formula; space group; system; functional; result
thallium(I) arsenate; P63, hexagonal; conduction-band electrons; HSE06+SOC; "thermopower S with 1e+18 carriers/cm³ at 900 K -710 μV K⁻¹; thermopower S with 1e+19 carriers/cm³ at 900 K -512 μV K⁻¹; thermopower S with 1e+20 carriers/cm³ at 900 K -319 μV K⁻¹; thermopower S with 1e+21 carriers/cm³ at 900 K -138 μV K⁻¹"
ordered SiTe1.5S0.5; Cm, monoclinic; conduction-band electrons; HSE06+SOC; "thermopower S with 1e+18 carriers/cm³ at 900 K -563 μV K⁻¹; thermopower S with 1e+19 carriers/cm³ at 900 K -366 μV K⁻¹; thermopower S with 1e+20 carriers/cm³ at 900 K -182 μV K⁻¹; thermopower S with 1e+21 carriers/cm³ at 900 K -68 μV K⁻¹"
Ag3VO4; I-42m; electrons; HSE06+SOC; "thermopower S with 1e+18 carriers/cm³ at 900 K -587 μV K⁻¹; thermopower S with 1e+19 carriers/cm³ at 900 K -389 μV K⁻¹; thermopower S with 1e+20 carriers/cm³ at 900 K -200 μV K⁻¹; thermopower S with 1e+21 carriers/cm³ at 900 K -61 μV K⁻¹"
layered perovskite K2La2Ti3O10; -; p-type conduction; r2SCAN+SOC; "thermopower S with 1e+18 carriers/cm³ at 900 K 843 μV K⁻¹; thermopower S with 1e+19 carriers/cm³ at 900 K 645 μV K⁻¹; thermopower S with 1e+20 carriers/cm³ at 900 K 446 μV K⁻¹; thermopower S with 1e+21 carriers/cm³ at 900 K 247 μV K⁻¹"
BaGe2F6; C2/c, monoclinic; p-type conduction; HSE06+SOC; "thermopower S with 1e+18 carriers/cm³ at 900 K 744 μV K⁻¹; thermopower S with 1e+19 carriers/cm³ at 900 K 546 μV K⁻¹; thermopower S with 1e+20 carriers/cm³ at 900 K 348 μV K⁻¹; thermopower S with 1e+21 carriers/cm³ at 900 K 157 μV K⁻¹"
Bi3SbTe6; R-3m, rhombohedral; conduction-band electrons; HSE06+SOC; "thermopower S with 1e+18 carriers/cm³ at 900 K 5 μV K⁻¹; thermopower S with 1e+19 carriers/cm³ at 900 K -21 μV K⁻¹; thermopower S with 1e+20 carriers/cm³ at 900 K -105 μV K⁻¹"
La6BO6N3; Cmcm, orthorhombic; conduction-band electrons; HSE06+SOC; "thermopower S with 1e+18 carriers/cm³ at 900 K -584 μV K⁻¹; thermopower S with 1e+19 carriers/cm³ at 900 K -385 μV K⁻¹; thermopower S with 1e+20 carriers/cm³ at 900 K -190 μV K⁻¹"
laitakarite (Bi4Se3); -; conduction-band electrons; HSE06+SOC; "thermopower S with 1e+18 carriers/cm³ at 900 K -74 μV K⁻¹; thermopower S with 1e+19 carriers/cm³ at 900 K -75 μV K⁻¹; thermopower S with 1e+20 carriers/cm³ at 900 K -83 μV K⁻¹; thermopower S with 1e+21 carriers/cm³ at 900 K -61 μV K⁻¹"